Task: estimate the LDA result for Cd2ZnSeTe2 [Imm2, No. 44].
Answer: unit cell volume (Z = 2) 346.1 Å³

Task: estimate the HSE06+D3(BJ) result for KSnFI2 [P21/m, No. 11].
Answer: unit cell volume 300.7 Å³ and number of formula units Z 2

Task: estimate the HSE06 result for YZrCu2Ga2 [P-6m2].
Answer: unit cell volume 108.8 Å³, number of formula units Z 1 and volume per atom 18.13 Å³

Q: What does r2SCAN give for Sc4HfAl2 [R-3m]?
A: The unit cell volume (hexagonal axes, Z = 3) is 449.6 Å³.

Task: estimate the r2SCAN result for Li2GaGeS4 [Pmn21, No. 31].
Answer: unit cell volume (Z = 2) 331.2 Å³ and volume per atom 20.70 Å³

Q: What does mBEEF give for RuIrNi2Si8 [P4/mmm, No. 123]?
A: The unit cell volume (Z = 1) is 165.6 Å³.

Q: What does r2SCAN give for Zr5B8Sb2 [P-6m2, No. 187]?
A: The unit cell volume is 207.4 Å³, the number of atoms in the cell is 15 and the volume per atom is 13.83 Å³.

Task: estimate the r²SCAN+D3(BJ) result for ordered Si0.25Ge0.75S2 [P1, No. 1].
Answer: unit cell volume (12 atoms) 287.1 Å³

Task: estimate the r2SCAN result for Na2BaSiS4 [I-42m, No. 121].
Answer: unit cell volume 393.9 Å³, number of formula units Z 2 and volume per atom 24.62 Å³

Task: estimate the r²SCAN+rVV10 result for Zn8TeSe7 [F-43m, No. 216].
Answer: unit cell volume 1480 Å³ and number of formula units Z 4

Task: estimate the BLYP result for Hf4AuN2S [P-6m2, No. 187].
Answer: unit cell volume 127.0 Å³ and number of formula units Z 1

Q: What does PBEsol give for SrScHfPt2 [I-4m2, No. 119]?
A: The unit cell volume (10 atoms) is 227.6 Å³ and the volume per atom is 22.76 Å³.

Task: estimate the PBEsol result for LaNi2P2 [I4/mmm, No. 139].
Answer: unit cell volume 149.2 Å³, number of atoms in the cell 10 and volume per atom 14.92 Å³

Q: What does r2SCAN give for La2W2C3 [C2/m, No. 12]?
A: The unit cell volume is 231.2 Å³ and the number of formula units Z is 2.

Task: estimate the PBE+D3(BJ) result for Cd2ZnCl6 [C2/m, No. 12].
Answer: unit cell volume 427.6 Å³ and number of formula units Z 2

Task: estimate the r²SCAN+rVV10 result for Ba6Sn2NS [Fm-3m, No. 225].
Answer: unit cell volume 1506 Å³ and number of formula units Z 4

Task: estimate the PET-OMat-S (machine-learned potential) result for Ta4N3 [Fmmm, No. 69].
Answer: unit cell volume (Z = 4) 335.6 Å³

Task: estimate the HSE06 result for Au4Al3 [I4/mmm, No. 139].
Answer: unit cell volume 229.9 Å³ and number of atoms in the cell 14

Task: estimate the r²SCAN+rVV10 result for Sc4RhNi2Zn [R-3m, No. 166].
Answer: unit cell volume (hexagonal axes, 24 atoms) 393.5 Å³ and volume per atom 16.40 Å³

Task: estimate the PBE result for NbMoN2 [P-6m2, No. 187].
Answer: unit cell volume 83.83 Å³ and number of atoms in the cell 8

Task: estimate the MACE-MPA-0 (machine-learned potential) result for Ca3BiPO8 [R3m, No. 160].
Answer: unit cell volume (hexagonal axes, 39 atoms) 559.7 Å³

Q: What does rev-vdW-DF2 give for Ge2BiSbTe5 [R3m]?
A: The unit cell volume (hexagonal axes, 27 atoms) is 843.1 Å³ and the volume per atom is 31.23 Å³.

Task: estimate the PBE result for NaNO2 (sodium nitrite) [Imm2, No. 44].
Answer: unit cell volume 111.8 Å³ and number of atoms in the cell 8

Q: What does r2SCAN give for Nb2V5Cu3 [P-3m1, No. 164]?
A: The unit cell volume (Z = 4) is 563.6 Å³ and the volume per atom is 14.09 Å³.